Calculated properties

| compound | symmetry | method | result |
|---|---|---|---|
| RbTlI4 | I4mm | r2SCAN | volume of the conventional unit cell 575.9 Å³; number of formula units Z 2 |
| Na1 P2 S6 Sm1 | P2₁/c, no. 14 | r2SCAN | unit cell volume (Z = 4) 891.6 Å³ |
| C1 Co3 Sc1 | Pm3̄m, no. 221 | PBE | cell volume V 54.98 Å³; number of formula units Z 1 |
| Al2 Ba1 C2 | P3̄m1, no. 164 | r2SCAN | conventional cell volume 76.45 Å³; number of formula units Z 1 |
| manganosite (MnO) | - | r2SCAN+U | volume of the conventional unit cell (Z = 4) 87.68 Å³ |
| Ti3Fe2Co2Sn | R-3m | PBEsol | volume of the conventional unit cell (hexagonal axes) 312.5 Å³; number of formula units Z 3; volume per atom 13.02 Å³ |
| Zn3CdHg2S6 | P1 | PET-OMat-S (machine-learned potential) | unit cell volume 278.5 Å³; number of formula units Z 1; volume per atom 23.21 Å³ |
| HfSi2S6 | P-31m | r2SCAN+rVV10 | volume of the unit cell 180.8 Å³; number of atoms in the cell 9 |
| Ti4Mo2AlSn | R-3m | vdW-DF-C09 | unit cell volume (hexagonal axes) 390.1 Å³; number of atoms in the cell 24; volume per atom 16.25 Å³ |
| cubic CaAuBi | - | r2SCAN+D3(BJ) | unit cell volume 324.2 Å³; number of formula units Z 4 |
| O2 Si1 | C2/m, no. 12 | MACE-MPA-0 (machine-learned potential) | unit cell volume (18 atoms) 152.4 Å³ |
| Cd2Zn2Se3Te | C2 | PET-OMAD-S (machine-learned potential) | cell volume V 423.2 Å³; number of formula units Z 2 |